Within r2SCAN+rVV10, copper platinum telluride (CuPtTe₄) (P2/m, no. 10) is found to have a second-order elastic constant C11 of 71.7 GPa, a second-order elastic constant C12 of 42.2 GPa, a second-order elastic constant C13 of 22.6 GPa, a second-order elastic constant C22 of 138 GPa, a second-order elastic constant C23 of 33.1 GPa and a second-order elastic constant C33 of 95.8 GPa. Within r²SCAN, LaAu2In4 (Pnma) is found to have a second-order elastic constant C11 of 124 GPa, a second-order elastic constant C12 of 52.9 GPa, a second-order elastic constant C13 of 56.6 GPa, a second-order elastic constant C22 of 125 GPa, a second-order elastic constant C23 of 67.8 GPa and a second-order elastic constant C33 of 96.1 GPa. Within r²SCAN, HfTeO₅ (C2/c, no. 15) is found to have a second-order elastic constant C11 of 537 GPa, a second-order elastic constant C12 of 47.5 GPa, a second-order elastic constant C13 of 138 GPa, a second-order elastic constant C22 of 422 GPa, a second-order elastic constant C23 of 131 GPa and a second-order elastic constant C33 of 327 GPa. Within r²SCAN, the Rh-Pd-Cu compound RhPd₂Cu₅ (I4/mmm, no. 139) is found to have a second-order elastic constant C11 of 297 GPa, a second-order elastic constant C12 of 68.8 GPa, a second-order elastic constant C13 of 168 GPa, a second-order elastic constant C33 of 201 GPa, a second-order elastic constant C44 of 102 GPa and a second-order elastic constant C66 of 9.9 GPa.